formula & space group & functional & result \\
\hline
Ge$_2$Mg$_2$Te$_3$ & R$\bar{3}$m & optB86b-vdW & volume of the unit cell (hexagonal axes) 584.9 Å³; number of atoms in the cell 21 \\
Mg$_5$S$_4$Se & I$\bar{4}$m2 & DFT (PBEsol) & unit cell volume 464.3 Å³; number of formula units Z 2 \\
CeO$_2$PmTe & I4mm & DFT (r2SCAN) & cell volume (Z = 2) 212.1 Å³; volume per atom 21.21 Å³ \\
CuScSi & P$\bar{6}$2m & DFT (r2SCAN) & unit-cell volume 138.8 Å³; number of atoms in the cell 9 \\
HfNbRh4B4 & P1 & DFT (r2SCAN) & cell volume V 115.5 Å³; number of atoms in the cell 10 \\
Mo$_2$S$_3$Se & Cm & PET-OMAD-S+D3(BJ) (machine-learned potential) & unit cell volume 404.7 Å³; number of formula units Z 4 \\
HfO$_6$Sr$_2$Ti & P4/mmm & MACE-MPA-0 (machine-learned potential) & volume of the conventional unit cell 132.1 Å³; number of atoms in the cell 10 \\
SnAs4O12 & Pbcn & DFT (r2SCAN) & unit-cell volume (68 atoms) 925.5 Å³ \\
GaLaPd$_4$ & Cmmm & DFT (PBEsol) & volume of the conventional unit cell 212.1 Å³; number of atoms in the cell 12 \\
CaNZn & P4/nmm & DFT (r2SCAN) & conventional cell volume 93.78 Å³; number of formula units Z 2; volume per atom 15.63 Å³ \\
Hf3Zr3GaBi2 & P-62m & DFT (r2SCAN) & conventional cell volume (Z = 1) 200.6 Å³ \\
CaF$_2$P$_5$Si$_5$ & P$\bar{3}$m1 & r2SCAN+rVV10 & unit cell volume 983.8 Å³; number of formula units Z 4 \\
trigonal yttrium oxysulfide & - & DFT (r2SCAN) & unit cell volume 82.20 Å³; number of formula units Z 1 \\
Heusler GeMnRu$_2$ & - & LAK & unit cell volume (16 atoms) 222.7 Å³ \\
BiSbAsPO8 & Pm & r2SCAN+D4 & unit cell volume 167.5 Å³; number of atoms in the cell 12; volume per atom 13.96 Å³ \\
AsFZr & P$\bar{3}$m1 & r2SCAN+rVV10 & volume of the conventional unit cell (12 atoms) 203.3 Å³; volume per atom 16.94 Å³ \\